Simulation summary

- Cu2Si [Fm-3m]: r²SCAN-L mean density of states in a window of roughly ±0.2 eV centred on EF 0.380 states/eV per atom, average Fermi velocity 10.35 10⁵ m/s
- tetragonal Zr₄GaAl [P4/mcc]: DFT-r2SCAN ħω_p (intraband, unscreened) 3.70 eV, smallest principal Drude plasma energy ħω_p 3.31 eV, lowest plasmon energy 16.29 eV, solar absorptance of an opaque sample 43 %, luminous transmittance of a 10 nm thick film 26 %, spectral width of the indefinite-permittivity range 0.00 eV
- monoclinic Cd₅ZnO₆(10-1) [C2/m], top layer O, then Cd₅ZnO₄, from the bulk band edges: DFT-r2SCAN surface IP 4.92 eV
- tetragonal lutetium pyrosilicate [P4₃2₁2]: DFT-r2SCAN density 6.70 g cm⁻³, energy above the convex hull of competing phases 9 meV atom⁻¹, E_coh per atom 6.92 eV per atom; vs measured: Lu2Si2O7 (type C (monoclinic), C2/m): density 6.02 g/cm³ (powder, 293 K, pycnometer)
- antiperovskite Ba₃SnO, Cu at infinite dilution: r²SCAN+rVV10 (remark: it replaces Sn) ΔH_sol at saturation 0.86 eV, volume change -3.9 Å³ per solute atom, solute magnetic moment 0.4 μB, binding energy Eb of the most strongly bound adjacent solute–vacancy pair 0.76 eV
- TmTiGe [P4/nmm]: DFT-r2SCAN electric field gradient Vzz at Ti -0.35 ×10²¹ V/m², Ti quadrupolar asymmetry parameter ηQ 0.00, abs(CQ) for Ti 2.06 MHz, highest pure quadrupole resonance frequency of titanium 0.442 MHz, electric field gradient Vzz at Ge 1.33 ×10²¹ V/m², Ge quadrupolar asymmetry parameter ηQ 0.00
- orthorhombic Rb₂Au₅In₃ [Ibam]: DFT-r2SCAN density 9.52 g cm⁻³, energy above the convex hull of competing phases 47 meV atom⁻¹, E_coh per atom 2.89 eV per atom, electronic density of states at the Fermi level N(EF) 0.32 per eV per atom
- chromium vanadate-III: DFT-HSE06 (remark: without scattering by spins) phonon thermal conductivity along a at 300 K from the BTE with HSE06 force constants 29.94 W/(m·K), κL along b at 300 K (BTE, HSE06) 26.71 W/(m·K), lattice thermal conductivity along the c axis at 300 K (BTE, HSE06) 28.36 W/(m·K), average isotopically pure lattice thermal conductivity at 300 K (BTE, HSE06) 28.49 W/(m·K), largest eigenvalue of the κl tensor at 300 K (HSE06 + BTE) 29.94 W/(m·K)
- tetragonal Cu₈Ga [I4/mmm]: r²SCAN+rVV10 incompressibility 165 GPa
- monoclinic Hf₄ZnAl [C2/m]: DFT-r2SCAN modulus of rigidity 63.3 GPa, modulus of elasticity in tension 161 GPa, transverse contraction ratio 0.27, density 11.2 g cm⁻³, bulk modulus under hydrostatic loading 117 GPa, universal anisotropy 2.2
- C11H16O3 [C2221]: r²SCAN+rVV10 effective hole mass parallel to b 5.4 m_0, effective hole mass parallel to a 8.8 m_0, c-axis hole effective mass 13 m_0
- trigonal MgZnPdF₆ [P-31c]: DFT-r2SCAN abs(CQ) for Zn 4.88 MHz, highest pure quadrupole resonance frequency of zinc 1.46 MHz, electric field gradient Vzz at F 7.97 ×10²¹ V/m², F quadrupolar asymmetry parameter ηQ 0.98
- hexagonal perovskite Ba₅Nb₄O₁₅, substitutional Al on the Nb site (Al(Nb)) (3-fold site), 1 out of 4: DFT-HSE06 (remark: doubtful) calculated widest band gap in the vicinity of the Fermi level 1.742 eV; vs measured: undoped Ba5Nb4O15 (layered perovskite, P-3m1): band gap 3.85 eV
- triclinic InGa₆Sb₇ [P1], neutral missing Sb atom (v(Sb)) (site 5 of 7), 28-atom cell, μi = μi(pure element): DFT-PBEsol (remark: doubtful: a label or description may not fit the structure that was computed) ΔEf 2.65 eV
- Sr2MgSbO6 [R-3]: DFT-r2SCAN electric field gradient Vzz at Sr 1.17 ×10²¹ V/m², Sr quadrupolar asymmetry parameter ηQ 0.01, abs(CQ) for Sr 8.60 MHz, highest pure quadrupole resonance frequency of strontium 1.43 MHz, electric field gradient Vzz at Mg 0.09 ×10²¹ V/m², Mg quadrupolar asymmetry parameter ηQ 0.01
- tetragonal TaNb₂W₂ [I4/mmm]: r²SCAN+rVV10 magnetic moment per atom 0.00 μ_B/atom